Computed values

1. AuCs₂O₂I (space group No. 11): r2SCAN with spin-orbit coupling r2SCAN spin splitting at the valence band maximum 0.000 meV, αR (VBM, r2SCAN) 0.00 eV Å, CBM spin splitting (r2SCAN) 0.000 meV, αR (CBM, r2SCAN) 0.00 eV Å, ΔE_valley (VBM, r2SCAN) 0.000 meV
2. Ga₃PTe₃ (space group No. 20): r2SCAN with spin-orbit coupling r2SCAN spin splitting at the valence band maximum 0.000 meV, αR (VBM, r2SCAN) 0.15 eV Å, single-axis spin fraction at the valence band edge in r²SCAN 65 %, overall single-axis fraction of the VBM spin texture (r2SCAN) 65 %, CBM spin splitting (r2SCAN) 3 meV
3. Ca₂BiO₆As (space group No. 36): r2SCAN with spin-orbit coupling r2SCAN spin splitting at the valence band maximum 0.000 meV, αR (VBM, r2SCAN) 0.01 eV Å, CBM spin splitting (r2SCAN) 78 meV, ΔE_valley (VBM, r2SCAN) 0.000 meV
4. Hg₄AgO₄F (space group No. 15): r2SCAN with spin-orbit coupling r2SCAN spin splitting at the valence band maximum 0.000 meV, αR (VBM, r2SCAN) 0.00 eV Å, CBM spin splitting (r2SCAN) 0.000 meV, αR (CBM, r2SCAN) 0.00 eV Å, ΔE_valley (VBM, r2SCAN) 0.000 meV
5. BaIn2Te4 (space group I422): r2SCAN with spin-orbit coupling r2SCAN spin splitting at the valence band maximum 1 meV, αR (VBM, r2SCAN) 0.08 eV Å, single-axis spin fraction at the valence band edge in r²SCAN 35 %, overall single-axis fraction of the VBM spin texture (r2SCAN) 35 %, CBM spin splitting (r2SCAN) 0.000 meV
6. Li₅AsTe (space group No. 194): r2SCAN with spin-orbit coupling r2SCAN spin splitting at the valence band maximum 0.000 meV, αR (VBM, r2SCAN) 0.00 eV Å, CBM spin splitting (r2SCAN) 0.000 meV, αR (CBM, r2SCAN) 0.00 eV Å, ΔE_valley (VBM, r2SCAN) 0.000 meV
7. Hf₂LaTlS₆ (space group No. 26): r2SCAN with spin-orbit coupling r2SCAN spin splitting at the valence band maximum 3 meV, CBM spin splitting (r2SCAN) 55 meV, αR (CBM, r2SCAN) 0.40 eV Å, r²SCAN single-axis weight of the spin polarisation at the bottom of the conduction band 93 %, overall uniaxial spin fraction at the conduction band minimum in r²SCAN 90 %
8. Sn₂TlI₅ (space group No. 140): r2SCAN with spin-orbit coupling r2SCAN spin splitting at the valence band maximum 0.000 meV, αR (VBM, r2SCAN) 0.00 eV Å, CBM spin splitting (r2SCAN) 0.000 meV, αR (CBM, r2SCAN) 0.00 eV Å, ΔE_valley (VBM, r2SCAN) 0.000 meV